Computed values

We ran DD-RSH-CAM on the point defect W_i in α-aluminium fluoride (remark: further charges may be stable) and found that its transition level above valence band (+5/+4) is 3.67 eV, its transition level below conduction band (+5/+4) is 11.96 eV, its transition level above valence band (+4/+3) is 4.57 eV, its transition level below conduction band (+4/+3) is 11.06 eV, its transition level above valence band (+3/+2) is 7.41 eV and its transition level below conduction band (+3/+2) is 8.22 eV.
When the point defect Ag_i in silver tantalum sulfide (Ag3TaS4) (space group No. 215) is calculated with DD-RSH-CAM, the transition level above valence band (+1/0) is 2.71 eV, the transition level below conduction band (+1/0) is 1.01 eV, the transition level above valence band (0/-1) is 3.37 eV and the transition level below conduction band (0/-1) is 0.35 eV.
When the point defect N_Sb in wurtzite-derived Mg2SbN3 (space group No. 36) is calculated with HSE06, the transition level above valence band (+1/0) is 0.71 eV and the transition level below conduction band (+1/0) is 1.99 eV.
We ran r2SCAN+rVV10 with HSE06 band edges on the point defect S_i in magnesium mercury sulfide (MgHg2S3) (space group No. 44) and found that its transition level above valence band (+3/+2) is 0.01 eV, its transition level below conduction band (+3/+2) is 1.53 eV, its transition level above valence band (+2/0) is 0.52 eV and its transition level below conduction band (+2/0) is 1.02 eV.
When the point defect v_H in calcium dodecahydro-closo-dodecaborate (CaB12H12) (space group No. 15) (site 8f at 0.23 0.46 0.4) is calculated with DD-RSH-CAM (remark: further charges may be stable), the transition level above valence band (+1/0) is 3.42 eV, the transition level below conduction band (+1/0) is 4.56 eV, the transition level above valence band (0/-1) is 5.87 eV and the transition level below conduction band (0/-1) is 2.11 eV.
When a nearest-neighbor O_i–Sn_In pair in bixbyite indium(III) oxide is calculated with PBE0, the transition level above valence band (+1/-1) is 2.45 eV.
We ran r2SCAN with HSE06 band edges on the point defect Mg_Cu in CuGaSeS (space group No. 24) and found that its transition level above valence band (+1/0) is 1.72 eV and its transition level below conduction band (+1/0) is 0.02 eV.
We ran r2SCAN on Au on Si's site next to interstitial Fe in diamond cubic Si (space group Fd-3m) and found that its transition level above valence band (+1/0) is 0.26 eV and its transition level above valence band (0/-1) is 0.61 eV.
When the point defect F_Se in barium silver scandium selenide (BaAgScSe3) (space group No. 11) (site 2e at 0.54 0.25 0.36) is calculated with HSE06, the transition level above valence band (+1/0) is 1.39 eV and the transition level below conduction band (+1/0) is 0.03 eV.
When the point defect F_S in copper indium hafnium sulfide (CuInHfS4) (space group No. 74) (site 8h at 0 0.01 0.25) is calculated with HSE06 (remark: further charges may be stable), the transition level above valence band (+1/0) is 1.29 eV and the transition level below conduction band (+1/0) is 0.01 eV.
We ran r2SCAN with HSE06 band edges on the point defect O_i in anatase titanium dioxide (remark: further charges may be stable) and found that its transition level above valence band (0/-2) is 2.71 eV and its transition level below conduction band (0/-2) is 0.92 eV.
When the point defect Li_Zn in cadmium zinc oxide (CdZn3O4) (space group No. 31) (site 4b at 0.25 0.34 0.5) is calculated with HSE06, the transition level above valence band (0/-1) is 0.14 eV and the transition level below conduction band (0/-1) is 1.85 eV.